Ag6SbAsO8 (P23)
functional: LDA
remark: doubtful: it includes the strain energy of another functional's geometry
energy of mixing from Ag3AsO4 and Ag3SbO4 in the P-43n structure: 4.695 meV/atom